Simulation summary

| crystal | space group | system | method | remark | result |
|---|---|---|---|---|---|
| Ti2CuN | Cmcm | - | DFT-r2SCAN | - | worst-axis resistivity scaling figure of merit ρ0 × λ 28.5 ×10⁻¹⁶ Ω m² |
| Rb2WO4 | C2/m | - | DFT-r2SCAN | - | dE_g/dP 104 meV/GPa; calculated ∂Eg/∂(ln V) -2.97 eV; calculated dE_g^dir/d ln V -3.36 eV; bulk modulus of elasticity 28.4 GPa |
| bismuthinite (Bi2S3) | Pnma | at 300 K | r2SCAN+rVV10 | - | phonon frequency below which 50% of the heat is carried 31 cm-1; phonon frequency below which 90% of the heat is carried 94 cm-1 |
| SrSn3Se4 | Pm | - | HSEsol | - | total magnetic moment per atom 0.00 μB per atom |
| EuAuCd | Pnma | - | DFT-r2SCAN | - | largest sphere-integrated spin magnetic moment 6.84 Bohr magnetons; energy of the lowest competing magnetic order relative to the lowest altermagnetic order -8.0 meV per magnetic atom |
| VFeBeAl | F-43m | - | r2SCAN shifted to the HSE06 gap | - | zero-frequency electronic refractive index 6.12; clamped-ion dielectric permittivity ε(∞) 37.5; optical constant n at 589 nm 3.81; direct absorption onset at α = 1 μm⁻¹ 1.00 eV; calculated optical absorption onset relative to Eg 0.27 eV; direct absorption onset at α = 10 μm⁻¹ 1.04 eV |
| glassy Ga–Ge–Se (16 at.% Ga, 45 at.% Ge and 39 at.% Se) | - | - | r2SCAN+rVV10 | a learned potential made the glass | mass density (ρ) 4.960 g/cm³; modulus of elasticity 49.507 GPa; average number of nearest neighbors per atom 3.397; average bond distance 2.474 Å; energy of formation from the elements -0.183 eV/atom |
| ScInSn2 | P4/mmm | - | DFT-r2SCAN | - | real part of the dielectric function at 633 nm -15; imaginary part of the relative permittivity at 633 nm 25 |
| Ca2Pt3CuGa4 | P-4m2 | - | DFT-r2SCAN | - | density of states at the Fermi level 0.46 per eV per atom |
| Tl4VF7 | C2/m | - | r2SCAN+U | - | ratio of bulk modulus to shear modulus 2.71; longitudinal wave speed cL 2.41 km/s; shear wave velocity 1.20 km/s; Debye-averaged speed of sound 1.34 km/s; Debye temp. 149 K; minimum lattice thermal conductivity 0.37 W/m-K |
| amorphous Si61Sr21Ge18 oxide | - | - | r2SCAN+rVV10 | a learned potential made the glass | mass density (ρ) 3.131 g/cm³; modulus of elasticity 65.248 GPa; average cation coordination number 4.602; average bond distance 1.954 Å; energy of formation from the elements -2.815 eV/atom |
| Hf2IrN2 | I4/mmm | - | DFT-r2SCAN | - | Bader volume averaged over Hf sites 10.7 Å3; Bader volume averaged over Ir sites 19.0 Å3; Bader volume averaged over N sites 10.6 Å3 |
| Y2CoIr3Si4 | P-4m2 | - | DFT-r2SCAN | - | density of states at the Fermi level with spin-orbit coupling 0.51 per eV per atom; cohesive energy Ec including the spin-orbit interaction 6.07 eV/atom |
| Ni3TeO6 (trinickel tellurate) | R3 | - | DFT-HSE06 | - | clamped-ion dielectric permittivity ε(∞) 4.34; index of refraction 2.08; birefringence 0.001; optical reflectivity at photon energies below Eg 0.124; electronic polarisability 13.1 Å³ per formula unit |
| ScPd2Au | Pmmn | - | DFT-r2SCAN | - | shortest Pd–Au distance 2.81 Å; shortest Sc–Pd distance 2.83 Å |
| HfZrMoPd | P4mm | - | DFT-r2SCAN | - | electric field gradient (EFG) Vzz at hafnium nuclei 7.90 ×10²¹ V/m²; EFG asymmetry parameter η at the Hf site 0.00; magnitude of CQ(Hf) 644 MHz; frequency of the uppermost Hf NQR line 138 MHz; electric field gradient (EFG) Vzz at zirconium nuclei 2.58 ×10²¹ V/m²; EFG asymmetry parameter η at the Zr site 0.00 |
| α-nickel(II) molybdate | - | under biaxial strain of +0.8% in the (001) plane | MACE-MPA-0 (machine-learned potential) | - | atomic volume 12.9 Å³ per atom |
| DyAgCu3Au | R3m | - | DFT-HSE06 | - | spin polarization near EF -6.03 %; maximum local spin moment 5.075 Bohr magnetons |
| La2Ni3AgAs4 | P-4m2 | - | DFT-r2SCAN | - | modulus of rigidity 47.7 GPa; modulus of elasticity 125 GPa; Poisson's coefficient ν 0.31; calculated density 7.91 g/cm³; bulk modulus of elasticity 112 GPa; universal anisotropy index A^U 0.16 |
| ZnMn2O6 | P-31m | at a temperature of 300 K | r2SCAN+U | - | median phonon MFP for thermal transport 19 nm; median group speed of heat-conducting phonon modes 3.5 km/s; τ_median of heat-conducting phonons 5.3 ps |
| vacancy-ordered double perovskite Rb2PdBr6 | Fm-3m | - | rev-vdW-DF2 | - | G_Hill 8.42 GPa; VRH-averaged elastic modulus E 21.69 GPa; Hill-averaged Poisson ratio 0.289 |
| ordered PbSe0.5Te0.5 | P4/nmm | under biaxial strain of +1.6% in the (001) plane | DFT-HSE06 | - | lattice strain Δd/d0 of the (001) planes -0.202 % |
| CuAu-I ordered In0.5Ga0.5As | - | magnesium substitutional on indium | r2SCAN+rVV10 with HSE06 band edges | - | acceptor ionization energy (0/1-) 0.02 eV; trap depth Ec − Et (0/1-) 0.68 eV |
| EuNH | Pnma | - | DFT-r2SCAN | - | atomic volume 12.8 Å³ per atom |
| RbSnF3 | Pmmn | - | r2SCAN+rVV10 | - | average Bader charge of Rb 0.91 e; average Bader charge of Sn 1.52 e; average Bader charge of F -0.81 e |
| MoAg7 | I4/mmm | - | EAM (force field) | not the ground state | compression modulus 100 GPa |
| RhAlBr6 | C2 | - | r2SCAN+D3(BJ) | - | formation enthalpy -1.13 eV/atom |
| CaO2 (calcium dioxide) | C2/c | (10-1) slab, O termination above Ca, from the bulk band edges | DFT-HSE06 | - | VBM depth below vacuum 6.16 eV |
| GeTa2O6 | Cc | arsenic substitutional on germanium | r2SCAN with HSE06 band edges | - | trap level Et − Ev (1+/0) 2.92 eV; donor ionization energy (1+/0) 0.38 eV; acceptor ionization energy (0/1-) 2.98 eV; trap depth Ec − Et (0/1-) 0.32 eV |
| Y2NiZn | Fm-3m | - | BLYP | - | atomic volume 21.9 Å³ per atom |
| MnPd6Ga5 | Cmmm | - | DFT-r2SCAN | - | electric field gradient (EFG) Vzz at manganese nuclei -0.22 ×10²¹ V/m²; EFG asymmetry parameter η at the Mn site 0.68; magnitude of CQ(Mn) 1.76 MHz; frequency of the uppermost Mn NQR line 0.490 MHz |
| KPuSnTe3 | P2_1/m | - | r2SCAN+rVV10 | - | E_above_hull 39 meV/atom; cohesive energy 3.63 eV/atom; calculated density 5.79 g/cm³; heat of formation with spin-orbit effects included -1.005 eV/atom |